{"compound": "LiNi3O4", "space_group": "C2/m", "system": "start: r²SCAN+U", "method": "spin-polarised G₀W₀@r²SCAN+U (with PBEsol+U's spin-orbit coupling added)", "splitting between majority- and minority-spin conduction band minima (r²SCAN+U+G0W0, SOC included) [eV]": 1.45, "lowest unoccupied d level relative to the conduction band minimum from G₀W₀ on top of r²SCAN+U including spin-orbit coupling [eV]": 0.00}